DFT results

* orthorhombic IrIn₄S (space group Imma): r²SCAN real permittivity ε′ at 633 nm 8.3, imaginary part of the dielectric function at 633 nm 13